DFT results

1. Au3TiTe4 (P-43m): PBEsol + SOC superconducting gap Δ 0.11 meV, London penetration depth λL 100 nm, coherence length 420 nm, renormalized Sommerfeld coefficient γ0(1 + λep) 17 mJ/(K² mol of formula units), spin-summed Fermi-level DOS 0.59 per eV per atom, plasma frequency 2.4 eV
2. AlZnPdRu (F4̄3m, no. 216): r2SCAN atomic volume 14 A^3/atom